| formula | space group | functional | result |
|---|---|---|---|
| CrMn₂GeN | P4̄m2 | r²SCAN + SOC | orbital magnetic moment of chromium with spins along the a axis -0.017 μB |
| intermetallic Ni₂IrGa | F4̄3m | r²SCAN + SOC | orbital magnetic moment of iridium with spins along the a axis 0.061 μB |
| intermetallic Ta₂Fe | I4/mmm | r²SCAN + SOC | orbital contribution to the Fe magnetic moment with spins oriented along the c axis 0.069 μB; orbital magnetic moment of iron with spins along the a axis 0.075 μB |
| Ca2NiCoN2 | P42/mnm | r²SCAN + SOC | orbital contribution to the Ni magnetic moment with spins oriented along the c axis 0.031 μB; orbital contribution to the Co magnetic moment with spins oriented along the c axis 0.056 μB; orbital magnetic moment of nickel with spins along the a axis 0.029 μB; orbital magnetic moment of cobalt with spins along the a axis 0.034 μB |